Compound  Space group  Method  Result
AuGaLaMg2  I4mm  r2SCAN meta-GGA  shear modulus 23.6 GPa; Young's modulus 63.1 GPa; Poisson ratio 0.34; density 6.55 g/cm³; hydrostatic bulk modulus 65.0 GPa; universal anisotropy index 0.54
Be4Co  I4/m  r2SCAN meta-GGA  shear modulus 119 GPa; Young's modulus 285 GPa
CuBF4  P21/c  r2SCAN meta-GGA  shear modulus 10.0 GPa; Young's modulus 25.3 GPa; Poisson ratio 0.26; density 3.51 g/cm³; hydrostatic bulk modulus 16.3 GPa; universal anisotropy index 1.8
YMgAgAu  F-43m  r2SCAN meta-GGA  shear modulus 20.5 GPa; Young's modulus 56.9 GPa; Poisson ratio 0.39; density 8.38 g/cm³; hydrostatic bulk modulus 82.6 GPa; universal anisotropy index 0.00